IrHfGe (No. 62), neutral vacancy on the hafnium sublattice (V_Hf), 24-atom cell by HSE → DOS within ~0.4 eV of EF 0.322 states/eV per atom
C15H14N2O2S (P-1) by r2SCAN+rVV10 shifted to the HSE06 gap → refractive index n (λ → ∞) 1.84, high-frequency dielectric constant 3.39, optical constant n at 589 nm 1.92, optical anisotropy Δn in the long-wavelength limit 0.410, Δn at 589 nm 0.507, Abbe number (νd) 12